Crystal, Symmetry, Functional, Isochoric heat capacity (50 K) [J/(mol K)], Isochoric heat capacity (100 K) [J/(mol K)], Isochoric heat capacity (200 K) [J/(mol K)], Isochoric heat capacity (298 K) [J/(mol K)], Isochoric heat capacity (600 K) [J/(mol K)], Isochoric heat capacity (1000 K) [J/(mol K)], experimental value
CdBeS2, #26, r2SCAN meta-GGA, 20.0, 41.6, 71.2, 84.4, 95.2, 98.0, -
orthorhombic-I zirconium(IV) oxide (ZrO2), -, r2SCAN meta-GGA, 4.8, 19.2, 43.5, 56.4, 69.3, 72.6, "ZrO2 (phase not stated): heat capacity 55.8 J/(mol K) (273 to 373 K, mean over 0-100 C)"
CeScO3, Pnma, r2SCAN+U, 17.0, 43.5, 83.0, 101.5, 118.0, 122.0, -
amminetrihydridoboron (NH3BH3), #36, r2SCAN+rVV10, 13.6, 33.6, 52.8, 68.0, 110.4, 144.8, -
CaBiO(PO4), P-1, r2SCAN meta-GGA, 29.6, 68.8, 116.0, 143.2, 178.4, 191.2, -
CaAg2, #74, r2SCAN meta-GGA, 36.3, 60.0, 70.5, 72.9, 74.4, 74.7, -
RbVOF3, Pbam, r2SCAN+U, 36.6, 70.8, 107.4, 124.2, 141.0, 146.4, -
CuAu-ordered copper indium selenide (CuInSe2), -, r2SCAN+rVV10, 39.2, 70.8, 90.8, 95.6, 98.8, 99.2, -